Calculated properties

Task: estimate the r2SCAN result for TiP$_{4}$O$_{12}$ (#15).
Answer: unit cell volume 844.6 Å³ and number of atoms in the cell 68

Q: What does PBE give for anti-Ruddlesden-Popper Ca$_{4}$Sb$_{2}$O (#139)?
A: The unit cell volume (14 atoms) is 363.5 Å³.

Task: estimate the MACE-MPA-0 (machine-learned potential) result for RuIr$_{2}$Si$_{6}$ (#164).
Answer: unit cell volume (9 atoms) 140.1 Å³ and volume per atom 15.57 Å³

Q: What does rVV10 give for C$_{2}$H$_{6}$Cl$_{5}$TaTe (#36)?
A: The unit cell volume (60 atoms) is 1040 Å³.

Q: What does PBEsol give for antiperovskite Ca$_{3}$GeN?
A: The unit cell volume is 107.5 Å³, the number of formula units Z is 1 and the volume per atom is 21.49 Å³.

Task: estimate the r2SCAN result for Ba4Ag3Al (Pmm2).
Answer: unit cell volume 295.1 Å³, number of atoms in the cell 8 and volume per atom 36.89 Å³

Q: What does HSE06 give for Si$_{5}$C$_{3}$ (#160)?
A: The unit cell volume (hexagonal axes, 24 atoms) is 294.3 Å³.

Task: estimate the r2SCAN+D3(BJ) result for trigonal tellurium (#152).
Answer: unit cell volume 101.9 Å³, number of atoms in the cell 3 and volume per atom 33.97 Å³

Task: estimate the LDA result for simple cubic elemental bismuth.
Answer: unit cell volume 32.62 Å³ and number of atoms in the cell 1

Q: What does r2SCAN+rVV10 give for AgSbSe (#62)?
A: The unit cell volume is 346.6 Å³ and the number of formula units Z is 4.

Q: What does r2SCAN give for HfPtAl$_{5}$ (#123)?
A: The unit cell volume is 119.1 Å³ and the number of atoms in the cell is 7.

Task: estimate the HSE06 result for disodium peroxide (NaO) (#12).
Answer: unit cell volume 109.9 Å³ and number of atoms in the cell 8